Simulation summary

When La2Cu2As3O in P21/m is calculated with r2SCAN, the volume is 19.6 A^3/atom.

When Ca2GeAs2 in Cmc21 is calculated with PET-OMat-S (machine-learned potential), the volume is 24.8 A^3/atom.